First-principles data

Formula & Symmetry & Functional & Result \\
\hline
lanthanum technetium oxide La₅Tc₂O₁₂ & C2/m, monoclinic & r2SCAN meta-GGA & hole effective mass mh* at 2° from [100] 9.5 m0; b-axis hole mass mh,b 41 m0 \\
rubidium plutonium selenide RbPuSe₄ & P4/nbm, tetragonal & r²SCAN+rVV10 & hole eff. mass (ab plane) 5.6 m0 \\
NaErSi2O6 & C2/c & r2SCAN meta-GGA & hole effective mass mh* at 8° to the [10−1] axis 1.8 m0; b-axis hole mass mh,b 2.3 m0; hole effective mass mh* at 27° to the [101] axis 7.2 m0 \\
WLaO₄Br & C2/m, monoclinic & r2SCAN meta-GGA & hole mass parallel to the c-axis 0.44 m0 \\
sodium iron chloride NaFeCl₅ & C2/c, monoclinic & r²SCAN+U+rVV10 & hole effective mass mh* at 3° to the [10−1] axis 2.0 m0; b-axis hole mass mh,b 6.5 m0; hole effective mass mh* at 14° to the [101] axis 7.7 m0 \\
CrF5 & P21 & r²SCAN+U+rVV10 & hole effective mass along a 4.9 m0 \\
LiBaCeO3 & Cmcm & r²SCAN+U & b-axis hole mass mh,b 38 m0 \\
KSmTe2 & R-3m & r²SCAN+rVV10 & hole eff. mass (ab plane) 0.38 m0; hole mass parallel to the c-axis 2.1 m0 \\